intermetallic Y3Al4 [Immm] was studied in DFT (r2SCAN), where its real part of the dielectric constant at a wavelength of 633 nm equals -0.54 and its ε2 at 633 nm equals 16.